Calculated properties

crystal  symmetry  case  theory  remark  result  experimental value
AuGa2  Fm-3m  -  PW91  -  mean density of states in a window of roughly ±0.2 eV centred on E_F 0.310 states/eV per atom; average v_F 11.19 10⁵ m/s  -
LiSmSb₂  I4/mmm  -  r²SCAN  -  crystallographic density D_x 6.55 g/cc; total density of states (TDOS) at E_F 0.153 per eV per atom  -
InAl₂P₂As  I-4m2  -  PBEsol  -  directionally averaged long-wavelength refractive index 3.094  -
HfSiO4  I-4m2  -  LDA  -  formation energy from the elements -3.37 eV atom⁻¹  HfSiO4 (hafnon (zircon structure), I41/amd): formation enthalpy = -2050.6 kJ/mol (298 K, drop solution calorimetry)
rock-salt CsCl  Fm-3m  -  PBEsol  -  a-axis length 6.899 Å; crystallographic density D_x 3.405 g/cc; average nearest-neighbor distance 3.450 Å; average distance between Cs and its 6 nearest neighbours 3.450 Å  a = 6.94 Å (β, NaCl type), density = 3.23 g/cm³ (halite type, high-temperature phase)
Cs₂HgPdCl₆  I4/mmm  -  PBE  -  formation energy from the elements -1.22 eV atom⁻¹  -
Ag  Fm-3m  -1.5% biaxial strain in the (001) plane  SCC-DFTB (tight binding)  doubtful: the k-mesh, or the interpolation on it, may be too coarse  strain energy E_s -0.353 meV/atom; mean in-plane normal stress in the tension-positive convention -0.319 GPa  -
ZnGeN2  P-4m2  -  HSE06  -  computed smallest direct gap 2.50 eV  ZnGeN2 (Pna21): band gap = 3.4 eV (direct)